Simulation summary

With r²SCAN, we obtain for Cu4ScY3 in No. 123 an unscreened Drude plasma frequency ħω_p of 4.92 eV, a smallest principal Drude plasma energy ħω_p of 4.27 eV, an energy of the lowest plasmon mode of 12.24 eV, a plasmonic FOM (−Re ε/Im ε) at 633 nm of 0.45, a solar-weighted absorptance of an optically thick sample of 39 % and a visible light transmittance of a 10 nm film of 49 %.
With r²SCAN, we obtain for V6CoRu in Pm-3 a G of 106 GPa, a Young's modulus of 277 GPa, a Poisson ratio (ν) of 0.30, a calculated density of 7.52 g/cc, a bulk modulus under hydrostatic loading of 233 GPa and an A_U of 0.33.